{"formula": "Rb2Y2PuS6", "sg": "C2/m", "xc": "r2SCAN+rVV10", "energy above the hull (EAH) [meV atom⁻¹]": 22, "cohesive energy Ec [eV per atom]": 5.02, "volumetric mass density [g/cm³]": 4.05, "formation energy per atom including spin-orbit coupling [eV per atom]": -2.078}
{"formula": "YGeCl5", "sg": "C2/c", "xc": "r2SCAN+rVV10", "energy above the hull (EAH) [meV atom⁻¹]": 101, "cohesive energy Ec [eV per atom]": 4.00, "volumetric mass density [g/cm³]": 2.86}
{"formula": "C5H7N3O2", "sg": "P21/c", "xc": "r2SCAN+rVV10", "energy above the hull (EAH) [meV atom⁻¹]": 284, "cohesive energy Ec [eV per atom]": 4.63, "volumetric mass density [g/cm³]": 1.53}
{"formula": "TlS2AtO8", "sg": "C2/m", "xc": "r²SCAN", "energy above the hull (EAH) [meV atom⁻¹]": 0.0, "volumetric mass density [g/cm³]": 4.75, "formation energy per atom including spin-orbit coupling [eV per atom]": -1.144}
{"formula": "InTiVCl6", "sg": "C2/c", "xc": "r2SCAN+U+rVV10", "energy above the hull (EAH) [meV atom⁻¹]": 23, "volumetric mass density [g/cm³]": 2.92}
{"formula": "ZnRu(NH3)4(NO)(OH)Cl4", "sg": "Cmc21", "xc": "r2SCAN+rVV10", "energy above the hull (EAH) [meV atom⁻¹]": 45, "cohesive energy Ec [eV per atom]": 3.57, "volumetric mass density [g/cm³]": 2.42}
{"formula": "Na3TcCl7", "sg": "Cm", "xc": "r2SCAN+rVV10", "energy above the hull (EAH) [meV atom⁻¹]": 79, "cohesive energy Ec [eV per atom]": 3.35, "volumetric mass density [g/cm³]": 2.30}
{"formula": "calcium dihydrogen arsenate", "sg": "P-1", "xc": "r²SCAN", "energy above the hull (EAH) [meV atom⁻¹]": 23, "cohesive energy Ec [eV per atom]": 4.22, "volumetric mass density [g/cm³]": 3.28}
{"formula": "CsLi2I3", "sg": "P-4m2", "xc": "r2SCAN+rVV10", "energy above the hull (EAH) [meV atom⁻¹]": 5, "cohesive energy Ec [eV per atom]": 2.90, "volumetric mass density [g/cm³]": 3.96, "formation energy per atom including spin-orbit coupling [eV per atom]": -1.491}
{"formula": "Zr2Se3S", "sg": "Pmn21", "xc": "r2SCAN+rVV10", "energy above the hull (EAH) [meV atom⁻¹]": 7, "cohesive energy Ec [eV per atom]": 5.48, "volumetric mass density [g/cm³]": 4.93}
{"formula": "SrCa2TeO6", "sg": "P21/c", "xc": "r²SCAN", "energy above the hull (EAH) [meV atom⁻¹]": 61, "cohesive energy Ec [eV per atom]": 5.09, "volumetric mass density [g/cm³]": 4.69, "formation energy per atom including spin-orbit coupling [eV per atom]": -2.551}
{"formula": "GaAlN2", "sg": "P3m1", "xc": "r²SCAN", "energy above the hull (EAH) [meV atom⁻¹]": 8, "cohesive energy Ec [eV per atom]": 5.14, "volumetric mass density [g/cm³]": 4.75}
{"formula": "Zn2PaPuO8", "sg": "Cmmm", "xc": "r²SCAN", "energy above the hull (EAH) [meV atom⁻¹]": 87, "cohesive energy Ec [eV per atom]": 5.42, "volumetric mass density [g/cm³]": 7.93, "formation energy per atom including spin-orbit coupling [eV per atom]": -2.532}
{"formula": "As2Se2S", "sg": "R3m", "xc": "r2SCAN+rVV10", "energy above the hull (EAH) [meV atom⁻¹]": 79, "cohesive energy Ec [eV per atom]": 3.00, "volumetric mass density [g/cm³]": 5.10}
{"formula": "Cs2CeSm2S6", "sg": "C2/m", "xc": "r2SCAN+rVV10", "remark": "4f levels left out", "energy above the hull (EAH) [meV atom⁻¹]": 25, "volumetric mass density [g/cm³]": 4.21}
{"formula": "LiCrBr4", "sg": "P2/m", "xc": "r2SCAN+U+rVV10", "energy above the hull (EAH) [meV atom⁻¹]": 23, "volumetric mass density [g/cm³]": 4.29}